crystal, space group, method, mean spins with what they induce (Rh) [μB]
CaRh3C, Pm-3m, r²SCAN, 0.12